DFT results

Formula & Space group & Method & Result \\
\hline
HfMo4 & R-3m & GGA-PBEsol & unit cell volume (hexagonal axes) 242.2 Å³; number of formula units Z 3 \\
Zr2Ag3PdSn2 & Pn-3m & mBEEF & unit cell volume 301.4 Å³; number of atoms in the cell 16 \\
Ba4N2BrI & No. 166 & HSE & volume of the conventional unit cell (hexagonal axes) 731.2 Å³; number of formula units Z 3 \\
Ba4BiBr3 & Cmmm & r²SCAN+rVV10 & unit cell volume (16 atoms) 615.4 Å³ \\